Simulation summary

| compound | space group | case | theory | adsorption energy of whole H2 in r2SCAN [eV] |
|---|---|---|---|---|
| Ru3Ge4As3 | Im-3m | (110) surface | r2SCAN meta-GGA | -0.46 |